Simulation summary

formula	symmetry	functional	remark	magnetic moment per formula unit [μB]
monoclinic Fe5Pb	P2/m	r2SCAN meta-GGA	another spin order may be lower	12.87